First-principles data

SrGe2O5 (P-1) by DSH -> onset of the high-absorption region (α ≥ 10/μm) 6.633 eV, power reflection coefficient at 589 nm 8.431 %, refractive index at 589 nm 1.818, k (589 nm) 0.000, refractive index at 193 nm 2.153, k (193 nm) 0.101
Ga$_{4}$P$_{3}$Bi (I$\bar{4}$2m, tetragonal) by HSE -> onset of the high-absorption region (α ≥ 10/μm) 2.452 eV, refractive index at 193 nm 1.529, k (193 nm) 2.801
CrBO$_{4}$ (I$\bar{4}$, tetragonal) by r2SCAN-L -> onset of the high-absorption region (α ≥ 10/μm) 2.251 eV, power reflection coefficient at 589 nm 23.42 %, refractive index at 589 nm 2.850, k (589 nm) 0.253, refractive index at 193 nm 1.223, k (193 nm) 1.113
C$_{3}$H$_{3}$BrO$_{2}$ (Cmc2$_{1}$, orthorhombic), at 1 GPa by rVV10 -> onset of the high-absorption region (α ≥ 10/μm) 2.716 eV, power reflection coefficient at 589 nm 15.09 %, refractive index at 589 nm 2.271, k (589 nm) 0.000, refractive index at 193 nm 1.625, k (193 nm) 0.358